Computed values

crystal  space group  system  theory  result
ordered Hf3In0.25Al0.75  P4/mmm  -  r2SCAN meta-GGA  average volume of hafnium atoms by Bader partitioning 19.8 Å³; average volume of indium atoms by Bader partitioning 25.9 Å³; average volume of aluminum atoms by Bader partitioning 21.5 Å³
Li3PuSb2  P-3m1  -  r2SCAN meta-GGA  magnetic moment per atom 0.0 μ_B/atom
Si(111) covered by CrP2  -  -  r2SCAN meta-GGA  interface energy 1.30 J/m2
MgZn4Se5  P3m1  Zn vacancy, site 1b at 1/3 2/3 0.7, in the growth that favours it most  r²SCAN with HSE06 band edges  defect formation energy ΔH_D,q (q = +2, E_F = E_V) 1.38 eV; defect formation energy ΔH_D,q (q = 0, E_F = E_V) 2.36 eV; defect formation energy ΔH_D,q (q = -1, E_F = E_V) 2.45 eV; defect formation energy ΔH_D,q (q = -2, E_F = E_V) 3.62 eV